{"formula": "YRh2Si2", "sg": "I4/mmm", "xc": "r2SCAN meta-GGA", "unit cell volume [Å³]": 162.5, "number of formula units Z": 2, "volume per atom [Å³]": 16.25}
{"formula": "Ti4Rh4Bi3As", "sg": "P-43m", "xc": "DFT (PBEsol)", "unit cell volume [Å³]": 228.1, "number of formula units Z": 1}
{"formula": "1T-PtS2", "xc": "revTPSS", "remark": "it relaxed far from the starting structure", "unit cell volume [Å³]": 75.72, "number of atoms in the cell": 3, "volume per atom [Å³]": 25.24}
{"formula": "rock-salt SiC", "sg": "Fm-3m", "xc": "r2SCAN meta-GGA", "unit cell volume (Z = 4) [Å³]": 65.42}
{"formula": "Ca2ScVO6", "sg": "P2_1/c", "xc": "CHGNet 0.3.0 (machine-learned potential)", "unit cell volume (20 atoms) [Å³]": 238.4}
{"formula": "Hf3TiN", "sg": "C2/m", "xc": "r2SCAN meta-GGA", "unit cell volume [Å³]": 352.4, "number of formula units Z": 4}
{"formula": "δ-MoN", "sg": "P6_3mc", "xc": "PET-MAD-S 1.6 (machine-learned potential)", "unit cell volume (16 atoms) [Å³]": 161.0}
{"formula": "famatinite-type Cu3SbSe4", "xc": "HSE06 hybrid DFT", "unit cell volume (Z = 2) [Å³]": 367.0}